DFT results

Crystal, Space group, Theory, Refractive index n_b at 589 nm, Refractive index at 589 nm in a direction 34° from the a axis, n at 589 nm along the indicatrix axis 34° from the crystallographic c axis
C7H3NO4Pb, P21/c, r2SCAN+rVV10 shifted to the HSE06 gap, 1.81, 1.93, 1.99